DFT results

Formula; Space group; Functional; Energy above hull [meV/atom]; Density [g/cm³]
Na2LiNi3O6; P-1; r²SCAN+U; 20; 4.78